Simulation summary

Crystal, Symmetry, Case, Theory, Computed band-gap energy [eV]
Cu2PdH2, I4/mmm, on the lattice of Li2PdH2, AM05, 0.00
NbZr2TiN4, "P4/mmm, no. 123", -, r2SCAN, 0.00